Computed values

Crystal & Space group & Method & Remark & Result \\
\hline
BiTcO$_{4}$ & Cmcm, #63 & r2SCAN & - & cell volume 316.6 Å³; number of atoms in the cell 24 \\
InGa$_{2}$As$_{3}$ & Pmm2, #25 & PBEsol & - & cell volume (12 atoms) 293.3 Å³; volume per atom 24.44 Å³ \\
CsMg$_{4}$SbP$_{2}$ & P4/mmm, #123 & HSE06 & - & cell volume (8 atoms) 221.9 Å³ \\
ReW$_{2}$MoO$_{12}$ & P4mm, #99 & MACE-MPA-0 (machine-learned potential) & - & cell volume (Z = 1) 228.3 Å³ \\
NiS2 & P-3m1 & HSE06+D3(BJ) & - & cell volume 43.66 Å³; number of formula units Z 1 \\
SrOs2O6 & P-31m & PBEsol & - & cell volume 124.9 Å³; number of atoms in the cell 9 \\
CuFe$_2$Te$_4$Tl & Fmm2, no. 42 & r²SCAN+rVV10 & - & cell volume (Z = 4) 1044 Å³ \\
In$_{3}$NPSb & P3m1, #156 & LAK & - & cell volume 156.7 Å³; number of formula units Z 1 \\
Cu$_{5}$In & P$\bar{6}$2m, #189 & PBEsol & - & cell volume (6 atoms) 77.27 Å³; volume per atom 12.88 Å³ \\
SrLaAuGa & F$\bar{4}$3m, #216 & SCAN & - & cell volume (16 atoms) 432.0 Å³; volume per atom 27.00 Å³ \\
Fe$_{2}$AsS$_{3}$ & P2$_{1}$, #4 & r2SCAN & - & cell volume 169.9 Å³; number of formula units Z 2 \\
ordered Cd$_{0.2}$Hg$_{0.8}$S & F222, #22 & PBE & - & cell volume 1073 Å³; number of atoms in the cell 40 \\
Ra$_{3}$Sn$_{2}$O$_{7}$ & I4/mmm, #139 & r2SCAN & - & cell volume 390.2 Å³; number of formula units Z 2; volume per atom 16.26 Å³ \\
Cs4Au2HCl & P2/m & HSE06 & - & cell volume 361.3 Å³; number of atoms in the cell 8 \\
NaBe2NF2 & P-3m1 & r²SCAN+rVV10 & - & cell volume 51.48 Å³; number of formula units Z 1 \\
CrRuCo4Al2 & R-3m & HSE06 & doubtful: the cell isn't fully relaxed & cell volume (hexagonal axes, 24 atoms) 302.6 Å³ \\
TiAu$_{3}$ & R$\bar{3}$m, #166 & PBEsol & - & cell volume (hexagonal axes) 203.7 Å³; number of atoms in the cell 12 \\
Pb$_{3}$SnSe$_{4}$ & I4/mmm, #139 & r2SCAN & - & cell volume 463.3 Å³; number of atoms in the cell 16; volume per atom 28.96 Å³ \\
Mg$_{2}$CuZnO$_{4}$ & Pmmm, #47 & LDA & - & cell volume (8 atoms) 73.94 Å³; volume per atom 9.243 Å³ \\
BaGe2NbN5 & P21/c & r2SCAN & - & cell volume 1117 Å³; number of atoms in the cell 72 \\
YBiS & P4/nmm, #129 & HSE06 & - & cell volume (Z = 2) 151.8 Å³ \\
Ta$_{3}$VRu$_{2}$ & Cmmm, #65 & r2SCAN & - & cell volume (Z = 4) 373.4 Å³ \\
B2 TiCo & Pm-3m & PET-OMat-S (machine-learned potential) & - & cell volume 26.52 Å³; number of formula units Z 1; volume per atom 13.26 Å³ \\
Bi$_{2}$O$_{2}$(TeO$_{3}$) & Aem2, #39 & r2SCAN & - & cell volume 1072 Å³; number of formula units Z 8 \\
BAl$_{2}$Sb$_{2}$As & P3m1, #156 & PBEsol & - & cell volume 286.2 Å³; number of formula units Z 2 \\
ZrPt5Sb & P4/mmm & PET-MAD-S 1.6 (machine-learned potential) & - & cell volume (Z = 1) 124.9 Å³ \\
Sn$_{3}$GeSi$_{2}$ & Cm, #8 & r2SCAN & - & cell volume 330.0 Å³; number of formula units Z 2 \\
AuCu$_{2}$ & I4/mmm, #139 & BLYP & - & cell volume 88.20 Å³; number of formula units Z 2; volume per atom 14.70 Å³ \\
CoPt$_{3}$ & I4/mmm, #139 & EAM (force field) & - & cell volume (8 atoms) 111.5 Å³; volume per atom 13.94 Å³ \\
La4Ir3Ge & Pmm2 & r2SCAN & - & cell volume 198.0 Å³; number of atoms in the cell 8; volume per atom 24.75 Å³ \\
NaLi4F5 & R-3m & r2SCAN & - & cell volume (hexagonal axes) 525.0 Å³; number of formula units Z 6 \\
Lu$_{2}$CAt$_{2}$ & P$\bar{3}$m1, #164 & rVV10 & - & cell volume 136.2 Å³; number of formula units Z 1 \\